DFT results

Al₂O₃(100) [C2/m]/VN(100) [Fm3̄m] junction | r2SCAN+rVV10 (remark: this method missed its lab check) | electronic permittivity of the film along the normal: 3.02